Simulation summary

HSE predicts that cesium iron oxide (Cs4FeO4) in P21/c has a computed bandgap of 2.33 eV. HSE predicts that Cu2OF2 in Fddd has a computed bandgap of 4.09 eV. HSE predicts that Au2ZnGa3 intermetallic in P-4m2 has a computed bandgap of 0.00 eV. HSE predicts that magnesium zinc sulfide (Mg4ZnS5) in R-3m has a computed bandgap of 2.87 eV. HSE06+D3 predicts that C2H4Sb4 in Cc has a computed bandgap of 1.35 eV. r2SCAN+rVV10 gives Rb2AuAsS4 in P21/m a computed bandgap of 1.17 eV. HSE gives Hf4RuRh in P4/mmm a computed bandgap of 0.00 eV. HSE gives a thin (0001)-oriented layer of Ge3N4 (germanium nitride) (~8 Å thick, outermost N replaced by Sb) a computed bandgap of 1.34 eV.